According to r2SCAN+rVV10, Al2 S1 Se2 in I4_1md, #109 has an elastic constant C11 of 83.0 GPa, an elastic constant C12 of 14.5 GPa, an elastic constant C13 of 11.2 GPa, an elastic constant C33 of 50.2 GPa, an elastic constant C44 of 20.5 GPa and an elastic constant C66 of 2.9 GPa.
At the HSE06+SOC level, the interface of CdxMg1−xSe (x = 0.9375) with InAs, strained to InAs (110) (remark: this method failed a lab check: barrier for electrons) shows a conduction band offset ΔEc (positive if lower in Cd0.9375Mg0.0625Se) of -0.310 eV.